DFT results

## ThCr2Si2-type Co₂NpSi₂
r2SCAN meta-GGA results
unit cell volume: 147.3 Å³
number of atoms in the cell: 10

## yttrium orthoniobate (YNbO₄) in P4/nbm
MACE-MPA-0 (machine-learned potential) results
unit-cell volume: 152.2 Å³
number of formula units Z: 2
volume per atom: 12.68 Å³

## ordered Ta₀.₅Nb₀.₅P in Cm
DFT (PBEsol) results
conventional cell volume: 372.0 Å³
number of atoms in the cell: 24

## BiSbAlS₄I in Cm
SevenNet-l3i5+D3(BJ) (machine-learned potential) results
volume of the unit cell (Z = 2): 392.0 Å³

## strontium diazide (Sr(N₃)₂) in Fddd
r2SCAN meta-GGA results
unit cell volume: 835.0 Å³
number of formula units Z: 8

## SnHfSr₂O₆ in P4/m
DFT-LDA results
cell volume V (Z = 1): 131.1 Å³

## Ge₂SeTe in P2₁/m
rev-vdW-DF2 results
volume of the conventional unit cell: 412.9 Å³
number of formula units Z: 4

## PtCu2 in P-3m1
r2SCAN meta-GGA results
cell volume V: 39.13 Å³
number of atoms in the cell: 3

## rock-salt KCl in Fm-3m
r2SCAN+rVV10 results
conventional cell volume (Z = 4): 242.3 Å³
volume per atom: 30.28 Å³

## Zn2SSe in Ima2
optB88-vdW results
unit-cell volume: 689.2 Å³
number of atoms in the cell: 32

## ordered Mg₀.₈Cd₀.₂O in I4/m
DFT (PBE) results
unit cell volume (20 atoms): 210.5 Å³
volume per atom: 10.53 Å³

## HgCuLuSe₃ in R3m
DFT (PBE) results
unit cell volume (hexagonal axes): 455.0 Å³
number of atoms in the cell: 18
volume per atom: 25.28 Å³

## ordered Cd₀.₂Zn₀.₈S in R3m
DFT (PBEsol) results
cell volume V (hexagonal axes): 608.4 Å³
number of atoms in the cell: 30

## Ba₅As₃H in P6₃/mcm
DFT (PBEsol) results
conventional cell volume: 570.7 Å³
number of formula units Z: 2

## CuPt-ordered Ga₀.₅Al₀.₅As in R3m
DFT (PBE) results
unit cell volume (hexagonal axes, 12 atoms): 286.2 Å³
volume per atom: 23.85 Å³

## AlNiCo in Cm
PET-OMat-S (machine-learned potential) results
unit cell volume: 139.0 Å³
number of atoms in the cell: 12
volume per atom: 11.59 Å³

## monoclinic Pt₂LaGe₂ in P2₁/c
r2SCAN meta-GGA results
cell volume (Z = 4): 390.4 Å³

## MgRh2Sb in Fm-3m
r2SCAN meta-GGA results
volume of the unit cell (Z = 4): 251.2 Å³
volume per atom: 15.70 Å³

## ordered Ba₀.₅Sr₀.₅Hf₀.₅Ti₀.₅O₃ in F4̄3m
DFT (PBE) results
volume of the unit cell: 541.9 Å³
number of atoms in the cell: 40

## Mo₃Nb₂ in C2/m
PET-OMat-S (machine-learned potential) results
cell volume: 166.9 Å³
number of formula units Z: 2

## K2BaSnI6 in R3
r2SCAN+SOC results
cell volume V (hexagonal axes): 1477 Å³
number of atoms in the cell: 30

## Ti2CO2 in Pmn21
r2SCAN+rVV10 results
unit-cell volume: 411.2 Å³
number of formula units Z: 8

## TcTa₃ThY₁₁O₂₈ in P2
PBE0 results
cell volume V: 582.6 Å³
number of formula units Z: 1

## Ru in Fm-3m
GFN1-xTB (tight binding) results
cell volume: 56.27 Å³
number of atoms in the cell: 4
volume per atom: 14.07 Å³

## Tl₂AgKO₂ in Cm
MACE-MPA-0 (machine-learned potential) results
volume of the conventional unit cell (Z = 2): 283.7 Å³
volume per atom: 23.64 Å³

## AgK₂P in Cmcm
PET-OMAD-S (machine-learned potential) results
cell volume V (Z = 4): 436.4 Å³
volume per atom: 27.27 Å³

## In₃KSb₂Te₂ in P4̄m2
r2SCAN meta-GGA results
unit-cell volume (8 atoms): 318.0 Å³
volume per atom: 39.75 Å³

## CoRhP in P4/nmm
PET-OMat-S (machine-learned potential) results
volume of the unit cell: 72.24 Å³
number of formula units Z: 2

## PdSiS₃ in Pmma
HSE06+D3 results
unit cell volume: 196.6 Å³
number of formula units Z: 2

## Zn₄Ti₃Hf in I4/mmm
MACE-MPA-0 (machine-learned potential) results
conventional cell volume: 259.7 Å³
number of formula units Z: 2

## AlW₃ in Pm3̄n
DFT (PBEsol) results
conventional cell volume (8 atoms): 121.9 Å³

## α-magnesium orthogermanate
SevenNet-0 (machine-learned potential) results
cell volume: 316.6 Å³
number of atoms in the cell: 28
volume per atom: 11.31 Å³